Computed values

## tetragonal AgAlSe2(101) covered by cubic LaP(100)
r2SCAN+rVV10 with HSE06 band edges results
Ev(film) - Ev(substrate): 0.625 eV
Ec(film) - Ec(substrate): -1.61 eV

## Al2GaN2As (I4mm)
PET-OMAD-S (machine-learned potential) results
G_Hill: 48.03 GPa
E_Hill: 127.6 GPa
elastic modulus C11: 220.3 GPa
elastic modulus C12: 53.89 GPa
elastic modulus C13: 101.7 GPa
elastic modulus C33: 162.6 GPa

## NaCl-type NpSb
r2SCAN+rVV10 results
ε1 at 633 nm: 8.1
imaginary part of the dielectric function at 633 nm: 11

## Fr2SiCl6 (Fm-3m)
r2SCAN+rVV10 results
E_f: -1.85 eV/atom

## Cu2Au5Al intermetallic (Pbam)
r2SCAN results
elastic tensor component C44: 42.3 GPa
elastic tensor component C55: 39.2 GPa
elastic tensor component C66: 16.9 GPa

## cesium scandium gallium sulfide Cs2ScGaS4 (Fddd)
r2SCAN+rVV10 results
conduction-band density-of-states effective mass: 0.61 mₑ
effective density of states in the conduction band at 300 K: 1.2e+19 cm⁻³
energy separation to the next conduction band: 0.15 eV
mh*: 2.0 mₑ
hole DOS mass mdh: 2.8 mₑ
VB effective density of states at 300 K: 1.1e+20 cm⁻³

## Y6Rh5Ga intermetallic (Immm)
r2SCAN results
atomic volume: 20.4 Å3/atom

## AgAuAl2 intermetallic (Pm), 3 + 3 superlattice
LDA results
D(E) averaged from about 0.4 eV below to about 0.4 eV above EF: 0.226 states/eV per atom